| compound | symmetry | theory | remark | result |
|---|---|---|---|---|
| BeNi | R-3m | r²SCAN | - | unit cell volume (hexagonal axes) 52.08 Å³; number of atoms in the cell 6 |
| SiTe2 | No. 122 | PET-MAD-S 1.6 (machine-learned potential) | - | unit cell volume 407.7 Å³; number of atoms in the cell 12 |
| MgAl3GeN5 | Pmn21 | r²SCAN | - | unit cell volume (80 atoms) 872.8 Å³; volume per atom 10.91 Å³ |
| NbCoGe | Pnma | r²SCAN | - | unit cell volume 167.2 Å³; number of formula units Z 4 |
| ordered CuIn0.5Ga0.5S2 | No. 82 | DFT-LDA | - | unit cell volume (16 atoms) 330.2 Å³ |
| GdSc4In3O12 | No. 156 | GGA-PBE | - | unit cell volume (Z = 1) 245.4 Å³; volume per atom 12.27 Å³ |
| Mg2CoF6 | No. 146 | r²SCAN+U | - | unit cell volume (hexagonal axes) 323.2 Å³; number of atoms in the cell 27 |
| AgCuAl | No. 156 | PW91 | - | unit cell volume 45.95 Å³; number of atoms in the cell 3; volume per atom 15.32 Å³ |
| Pt2NiGe3 | No. 160 | HSE | - | unit cell volume (hexagonal axes) 302.6 Å³; number of formula units Z 3 |
| MoRu | No. 221 | DFT-LDA | doubtful | unit cell volume 28.90 Å³; number of formula units Z 1 |
| MgTi2Au3 | No. 123 | EAM (force field) | doubtful: it relaxed to a cell whose proportions differ from the given one's by over 8% | unit cell volume 109.7 Å³; number of formula units Z 1 |
| EuCuBeSi2 | No. 129 | GGA-PBE | - | unit cell volume 157.9 Å³; number of formula units Z 2 |